According to r2SCAN+U, rhombohedral Fe4 Mo3 O15 (R3, rhombohedral) has an energy lowering from the trial's own spin structure to the most stable one found, whether collinear or non-collinear of 10.5 meV per magnetic atom, a non-collinear energy gain ΔE at fixed cell and atomic positions of 11.3 meV per magnetic atom, an E(lowest collinear) − E(noncollinear) of 8.4 meV per magnetic atom, a stabilisation energy of non-coplanar magnetic order with respect to the lowest-energy planar or collinear order of 0.0 meV per magnetic atom and an energy of the FM state above the lowest magnetic order (collinear or noncollinear) of 154 meV per magnetic atom.